* GdIn6GaSe20 [P1]: r2SCAN+rVV10 unit-cell volume (28 atoms) 788.8 Å³
* BeIrB [#31]: r²SCAN unit-cell volume 59.88 Å³, number of formula units Z 2
* CeK2F6 [#189]: PET-OMat-S (machine-learned potential) unit-cell volume 143.1 Å³, number of formula units Z 1
* InRuY [#189]: r²SCAN unit-cell volume 189.9 Å³, number of atoms in the cell 9, volume per atom 21.10 Å³
* Sr2LaTaO6 [R-3]: MACE-MPA-0 (machine-learned potential) unit-cell volume (hexagonal axes, Z = 3) 468.4 Å³
* arsenopyrite-type rhodium diphosphide [#14]: r²SCAN unit-cell volume 181.3 Å³, number of atoms in the cell 12
* MgTi [#129]: HSE unit-cell volume 77.63 Å³, number of atoms in the cell 4
* CoAg2Br4 [#121]: HSE unit-cell volume (14 atoms) 455.9 Å³, volume per atom 32.56 Å³
* LiPb2F5 [Cmc21]: r2SCAN+rVV10 unit-cell volume 473.3 Å³, number of formula units Z 4
* In3CuSe5 [#1]: r2SCAN+rVV10 unit-cell volume 240.0 Å³, number of atoms in the cell 9
* Al5B2P7 [Imm2]: GFN1-xTB (tight binding) unit-cell volume 520.4 Å³, number of atoms in the cell 28, volume per atom 18.59 Å³
* ZrBi3AgNa2S8 [#12]: r²SCAN unit-cell volume 724.7 Å³, number of formula units Z 2
* Zn8Au3 [#12]: GGA-PBEsol unit-cell volume 321.0 Å³, number of atoms in the cell 22, volume per atom 14.59 Å³
* ceric oxide [#141]: GGA-PBEsol unit-cell volume (Z = 4) 212.0 Å³, volume per atom 17.66 Å³
* GeO [Pbcm]: rev-vdW-DF2 unit-cell volume 121.9 Å³, number of formula units Z 4
* Pu2MnRbSe4 [#63]: r2SCAN+rVV10 unit-cell volume (32 atoms) 906.6 Å³